Within DFT (LDA), L21 TiRu2Ge is found to have a cell volume V (Z = 4) of 213.4 Å³ and a volume per atom of 13.34 Å³.
Ag16Hg7FeSn8Se32 [Cm] was studied in r2SCAN+rVV10, where its volume of the unit cell equals 3503 Å³, its number of formula units Z equals 2 and its volume per atom equals 27.37 Å³.
trigonal In3P2As [P-3m1] was studied in GFN1-xTB (tight binding), where its volume of the conventional unit cell equals 118.6 Å³ and its number of formula units Z equals 1.
Within r2SCAN+rVV10, orthorhombic Na2SrMgBi2 [Pmc2_1] is found to have a unit cell volume of 368.6 Å³ and a number of formula units Z of 2.
Within EAM (force field), tetragonal Fe2Pd9Cu [P4/mmm] is found to have a unit-cell volume (Z = 1) of 168.7 Å³.
rhombohedral LiCrSSe [R3m] was studied in PET-OMat-S (machine-learned potential), where its unit cell volume (hexagonal axes, 12 atoms) equals 206.8 Å³ and its volume per atom equals 17.23 Å³.
Within MACE-MPA-0 (machine-learned potential), trigonal Cd2Hg2SeTe3 [P3m1] is found to have a unit cell volume of 283.7 Å³ and a number of formula units Z of 1.
Within r2SCAN+rVV10, tetragonal BeCdGe2P4 [I-4] is found to have a cell volume (Z = 2) of 315.4 Å³.
Within DFT-PBEsol, TlNbO3 [R3m] is found to have a cell volume V (hexagonal axes) of 203.1 Å³ and a number of formula units Z of 3.
tetragonal TaAgPtPd [I-4m2] was studied in optPBE-vdW, where its volume of the unit cell equals 130.8 Å³ and its number of atoms in the cell equals 8.
Within DFT-r2SCAN, hexagonal Na5CaGeSb [P-6m2] is found to have a unit cell volume (8 atoms) of 227.6 Å³.
B2 AuCd [Pm-3m] was studied in DFT-PBEsol, where its unit cell volume equals 36.64 Å³ and its number of atoms in the cell equals 2.
Within DFT-r2SCAN, tetragonal ZrNb2Al2 [P4/mbm] is found to have a unit cell volume (Z = 2) of 181.0 Å³ and a volume per atom of 18.10 Å³.
BiNi2O4 [Fd-3m] was studied in DFT-r2SCAN, where its cell volume V equals 668.6 Å³, its number of formula units Z equals 8 and its volume per atom equals 11.94 Å³.
orthorhombic vanadium(II) selenide (VSe) [Cmcm] was studied in PET-OMat-S (machine-learned potential) (remark: doubtful: it relaxed to a cell whose proportions differ from the given one's by over 8%), where its conventional cell volume (8 atoms) equals 143.5 Å³.
tetragonal sodium tetrachlorozincate (Na2ZnCl4) [I-42m] was studied in r2SCAN+rVV10, where its unit cell volume (Z = 2) equals 399.7 Å³.
Within DFT-PBEsol, orthorhombic IrCuC4 [Cmmm] is found to have a unit cell volume (Z = 2) of 127.6 Å³.
HfNi2Si2 [I4/mmm] was studied in MS-B86bl, where its volume of the conventional unit cell equals 133.5 Å³, its number of atoms in the cell equals 10 and its volume per atom equals 13.35 Å³.
Within HSE06+D3, cubic barium tin oxide is found to have a cell volume V (5 atoms) of 68.30 Å³ and a volume per atom of 13.66 Å³.
monoclinic In5GaTe3Se3 [Cm] was studied in r2SCAN+D3(BJ), where its cell volume (24 atoms) equals 767.0 Å³.
orthorhombic CoNiSi2 [Pmc2_1] was studied in DFT-PBE, where its unit-cell volume equals 95.71 Å³, its number of atoms in the cell equals 8 and its volume per atom equals 11.96 Å³.
Within PET-OMat-S (machine-learned potential), orthorhombic AgGaSnSe4 [Imma] is found to have a volume of the unit cell (28 atoms) of 709.5 Å³.
rhombohedral WSiC2 [R3m] was studied in DFT-r2SCAN, where its cell volume V (hexagonal axes) equals 139.4 Å³ and its number of atoms in the cell equals 12.
Within DFT-PBEsol, orthorhombic KNa5V2O2S6 [Pna2_1] is found to have a unit-cell volume (64 atoms) of 1401 Å³ and a volume per atom of 21.89 Å³.